{"compound": "Cmcm ZrSi2(001) on I4/mcm BaTe2(100)", "method": "r2SCAN+rVV10", "remark": "this method failed a lab check: work of separation", "ideal work of separation [J/m^2]": 1.12}
{"compound": "LaN (100)/cubic SrZrO3 (100) stack", "method": "r2SCAN+rVV10", "ideal work of separation [J/m^2]": 1.29, "minimum interfacial distance [Å]": 2.27, "interface dipole [eV]": -1.02}
{"compound": "Zr2Ni (101)/MoSi2 (101) stack", "method": "r2SCAN+rVV10", "ideal work of separation [J/m^2]": 4.19, "minimum interfacial distance [Å]": 2.28, "work function of Zr2Ni minus that of MoSi2 [eV]": -1.52}
{"compound": "La2TiO5 (001)/InS (100) stack", "method": "r2SCAN+rVV10", "ideal work of separation [J/m^2]": 1.34, "minimum interfacial distance [Å]": 2.06, "interface dipole [eV]": -2.88}